First-principles data

Q: What does PBEsol give for InCuOS (R-3m)?
A: The wavenumber of the lowest-lying optical phonon at the Brillouin zone centre (negative if imaginary) is 49.83 cm⁻¹.

Task: estimate the r²SCAN result for ordered Cs0.25Li0.75NO3 (R32, rhombohedral).
Answer: calculated bandgap 3.08 eV

Q: What does r²SCAN + SOC give for n-type carriers in Ag2CdGeTe2Se2 (C2, monoclinic) (remark: The undoped crystal's own electrons and holes change the coefficient by 10 μV/K or more up to 10¹⁸ per cm³ at 600 K and up to 10¹⁹ at 900 K, and the second set's often at heavier doping and lower temperature too. Those values hang on the gap, and on giving electrons and holes the same relaxation time. r2SCAN usually makes a gap too narrow. HSE06 gives these bands a gap of 0.67 eV)?
A: The thermopower at 900 K for a doping level of 1e+18 cm⁻³ is -134 μV K⁻¹, the thermopower at 900 K for a doping level of 1e+19 cm⁻³ is -172 μV K⁻¹ and the thermopower at 900 K for a doping level of 1e+20 cm⁻³ is -134 μV K⁻¹.

Q: What does r²SCAN+rVV10 give for Ba9S2Br14 (P-3, trigonal)?
A: The electric field gradient V_zz at S is 0.72 ×10²¹ V/m², the EFG asymmetry parameter η at the S site is 0.00, the S NQCC (absolute value) is 1.21 MHz and the highest pure quadrupole resonance frequency of sulfur is 0.604 MHz.